Calculated properties

HSE06+D3 predicts that LiAlTe2 in I-42d has a cell volume V of 447.7 Å³ and a number of formula units Z of 4.
PBE+D3(BJ) gives MnBi2Se2Te2 in R3m a cell volume V (hexagonal axes, Z = 3) of 584.7 Å³ and a volume per atom of 27.84 Å³.
r2SCAN gives TiV₅Al₂C₄ in P3m1, #156 a cell volume V (Z = 1) of 134.0 Å³.
r2SCAN gives BaSrMgWO6 in F-43m a cell volume V of 514.4 Å³, a number of atoms in the cell of 40 and a volume per atom of 12.86 Å³.
r2SCAN gives ZnBeO₂ in I4̄2d, #122 a cell volume V (16 atoms) of 143.7 Å³ and a volume per atom of 8.980 Å³.
r2SCAN gives Ta₃CAs in Cmcm, #63 a cell volume V (Z = 4) of 293.2 Å³.
PET-OMat-S (machine-learned potential) predicts that HfCrAs₄ in Cm, #8 has a cell volume V of 214.1 Å³, a number of atoms in the cell of 12 and a volume per atom of 17.84 Å³.
optB88-vdW gives SbS in P3̄m1, #164 a cell volume V of 318.3 Å³, a number of atoms in the cell of 12 and a volume per atom of 26.53 Å³.
PBE gives Bi₂RuFeO₆ in R3, #146 a cell volume V (hexagonal axes, Z = 3) of 384.9 Å³ and a volume per atom of 12.83 Å³.
r2SCAN+SOC predicts that Ag5In in P-6m2 has a cell volume V of 109.9 Å³ and a number of formula units Z of 1.
r2SCAN predicts that VO₂ (vanadium dioxide) in I4/m, #87 has a cell volume V of 287.5 Å³, a number of formula units Z of 8 and a volume per atom of 11.98 Å³.
r2SCAN predicts that InS (indium monosulfide) in Pnnm, #58 has a cell volume V (Z = 4) of 198.8 Å³.